* Zr6PtZn5 (Immm): r²SCAN magnetic moment 0.65 μB per formula unit
* ThMg15 (P-6m2): r²SCAN magnetic moment 0.00 μB per formula unit
* Al3CuCo (R3m): r²SCAN (remark: another spin order may be lower) magnetic moment 1.69 μB per formula unit
* MnCuF5 (P21/c): PBE+U magnetic moment 0.00 μB per formula unit
* Ti9PbSi2C6 (P-3m1): r²SCAN magnetic moment 0.00 μB per formula unit
* RuFe2V5 (Cmmm): r²SCAN (remark: doubtful; another spin order may be lower) magnetic moment 1.72 μB per formula unit
* NaBiF4 (P3): rev-vdW-DF2 magnetic moment 0.00 μB per formula unit
* durangite (NaAlAsO4F): r2SCAN+rVV10 magnetic moment 0.00 μB per formula unit
* CrK2O3 (Cmc21): r2SCAN+U (remark: the magnetic order is undecided) magnetic moment 2.00 μB per formula unit
* CdHgCs2F6 (Fm-3m): r²SCAN magnetic moment 0.00 μB per formula unit
* ZrH3 (zirconium trihydride) (P63/mmc): r²SCAN magnetic moment 0.00 μB per formula unit
* PaSc3Rb3S8 (R-3m): r2SCAN+rVV10 magnetic moment 1.00 μB per formula unit
* Ra3Mo2O9 (R-3m): r2SCAN+U magnetic moment 0.00 μB per formula unit
* Ti5La4Si4O22 (C2/m): r2SCAN+U magnetic moment 2.00 μB per formula unit
* CaSrIBr3 (P21): r2SCAN+rVV10 magnetic moment 0.00 μB per formula unit
* Co19Lu5B2C4 (P6/mmm): GGA-PBE (remark: another spin order may be lower) magnetic moment 11.82 μB per formula unit
* TiMnH4 (R-3m): r²SCAN magnetic moment 0.00 μB per formula unit
* MnTl2SiS4 (I-42m): HISS magnetic moment 0.00 μB per formula unit
* orthorhombic copper metagermanate (Pmma): PBEsol+SOC (remark: not the ground state) magnetic moment 0.95 μB per formula unit
* CuNiRu (P4mm): AM05 magnetic moment 0.23 μB per formula unit
* Ca3AsN (Pnma): r2SCANh magnetic moment 0.00 μB per formula unit
* Cs3H3S2 (C2/m): r2SCAN+rVV10 magnetic moment 0.00 μB per formula unit
* red bronze Mo3KO9 (C2/m): r²SCAN magnetic moment 0.00 μB per formula unit
* MgCuGa (Amm2): r²SCAN magnetic moment 0.00 μB per formula unit
* NbTiDyCaO4N2 (Pc): MS2 (remark: 4f moments left out) magnetic moment 0.00 μB per formula unit
* Cr7Cs2S8 (C2/m): r²SCAN magnetic moment 12.00 μB per formula unit
* Li2BaBiF6 (Fm-3m): r²SCAN magnetic moment 0.99 μB per formula unit
* Ca3Pt2Cu (Pnma): r²SCAN magnetic moment 0.00 μB per formula unit
* AlCdAgTe3 (C2221): HSE magnetic moment 0.00 μB per formula unit
* Fe3Si (triiron silicide) (Pm-3n): GGA-PBE magnetic moment 6.14 μB per formula unit
* TiNbS4 (C2/m): rev-vdW-DF2 magnetic moment 0.00 μB per formula unit
* In6Sr (R-3m): r²SCAN magnetic moment 0.00 μB per formula unit